Formula	Symmetry	System	Method	Remark	Result
Ta5N6	P63/mcm	isolated Cu impurity	DFT (r2SCAN)	it replaces Ta	enthalpy of dissolution per solute atom at saturation -0.10 eV; ΔV -0.8 Å³ per solute atom
CaGa4	C2/m	isolated Mn impurity	DFT (r2SCAN)	it replaces Ga	enthalpy of dissolution per solute atom at saturation 0.17 eV; ΔV -2.4 Å³ per solute atom; μ_solute 3.8 μ_B
YFe2Al10	Cmcm	dilute P solute	DFT (r2SCAN)	it replaces Al	enthalpy of dissolution per solute atom at saturation 1.67 eV; ΔV -4.8 Å³ per solute atom
Nb3Se4	P63/m	isolated Cu impurity	DFT (r2SCAN)	it replaces Nb	enthalpy of dissolution per solute atom at saturation 1.04 eV; ΔV 5.1 Å³ per solute atom
TiV3N4	Pm-3m	dilute Mg solute	DFT (r2SCAN)	it replaces V	enthalpy of dissolution per solute atom at saturation -0.21 eV; ΔV 0.0 Å³ per solute atom
CaIr3Si7	R-3c	isolated Sc impurity	DFT (r2SCAN)	it replaces Ca	enthalpy of dissolution per solute atom at saturation -0.26 eV; ΔV -4.3 Å³ per solute atom
Ni2HfSb	P63/mmc	isolated Sr impurity	DFT (r2SCAN)	it replaces Hf	enthalpy of dissolution per solute atom at saturation 1.89 eV; ΔV 12.4 Å³ per solute atom
Ru2B3	P63/mmc	dilute zirconium-for-ruthenium substitution	DFT (r2SCAN)	-	enthalpy of dissolution per solute atom at saturation 3.53 eV; ΔV 7.9 Å³ per solute atom
Ta3S2	Aem2	dilute boron-for-sulfur substitution	DFT (r2SCAN)	-	enthalpy of dissolution per solute atom at saturation 3.72 eV; ΔV -3.0 Å³ per solute atom
Mn3B4	Immm	dilute oxygen-for-boron substitution	DFT (r2SCAN)	-	enthalpy of dissolution per solute atom at saturation 5.55 eV; ΔV 4.2 Å³ per solute atom
half-Heusler CaAuBi	-	isolated S impurity	r²SCAN+rVV10	it replaces Au	enthalpy of dissolution per solute atom at saturation 2.32 eV; ΔV 10.5 Å³ per solute atom
Ti8AlC4	I4/m	isolated Mg impurity	DFT (r2SCAN)	it replaces Al	enthalpy of dissolution per solute atom at saturation 0.03 eV; ΔV 4.4 Å³ per solute atom
TiB	Pnma	isolated Si impurity	DFT (r2SCAN)	it replaces B	enthalpy of dissolution per solute atom at saturation 1.18 eV; ΔV 8.2 Å³ per solute atom
Sc3GaN	Pm-3m	isolated Al impurity	DFT (r2SCAN)	it replaces Ga	enthalpy of dissolution per solute atom at saturation 0.01 eV; ΔV 2.0 Å³ per solute atom
BaRu2Ge2	Fddd	dilute Ga solute	DFT (r2SCAN)	it replaces Ge	enthalpy of dissolution per solute atom at saturation 0.29 eV; ΔV 1.2 Å³ per solute atom
CoRu3	P-6m2	isolated Si impurity	DFT (r2SCAN)	it replaces Co	enthalpy of dissolution per solute atom at saturation 0.20 eV; ΔV 1.4 Å³ per solute atom